1. cubic perovskite BaNbO3 (Pm-3m), (211) surface: r2SCAN surface energy γ 1.49 J/m2
2. BaGeSiS4 (P2_1/m, No. 11), point defect V_{S}, crystallographic site 4f, (x, y, z) = (0.29, 0.5, 0.59): r²SCAN+rVV10 with HSE06 band edges (remark: further charges may be stable) charge-state transition level (2+/0) referenced to the VBM 1.26 eV, charge-state transition level (2+/0) under the CBM 2.14 eV, acceptor ionization energy (0/1−) 2.83 eV, charge-state transition level (0/1−) under the CBM 0.57 eV, charge-state transition level (1−/2−) referenced to the VBM 3.20 eV, charge-state transition level (1−/2−) under the CBM 0.20 eV
3. Sr3Ag2Ga7 (C2/m, No. 12), point defect V_{Ga}^0 (site 1 of 3), periodic cell with 36 atoms: r²SCAN+SOC near-Fermi-level density of states (DOS, window half-width ≈ 0.4 eV) 0.391 states/eV per atom
4. Cu6MnO8 (Fm-3m): HSE06 magnitude of the largest Mn magnetic moment within atomic spheres 3.77 Bohr magnetons, magnitude of the largest Cu magnetic moment within atomic spheres 0.67 Bohr magnetons
5. UOIBr2 (C2/m, No. 12): r²SCAN+rVV10 hull distance 26 meV atom⁻¹, E_coh per atom 4.56 eV atom⁻¹, crystal density 5.90 g/cm^3, heat of formation with spin-orbit effects included -1.931 eV atom⁻¹
6. CaV5O7 (P2_1, No. 4): r²SCAN+U formation energy per atom -2.48 eV atom⁻¹
7. Sc12Ni6In (Im-3, No. 204): r2SCAN Sc 3d orbital occupancy per atom 1.8, normalized first moment of the occupied Sc 3d projected density of states about E_F -1.48 eV, Ni 3d orbital occupancy per atom 8.9, normalized first moment of the occupied Ni 3d projected density of states about E_F -2.25 eV, In 5s orbital occupancy per atom 1.3, normalized first moment of the occupied In 5s projected density of states about E_F -5.81 eV
8. ordered Mg0.5Zn0.5S (Pna2_1, No. 33): r²SCAN+rVV10, without spin-orbit coupling, over all directions conduction-band effective mass 0.25 mₑ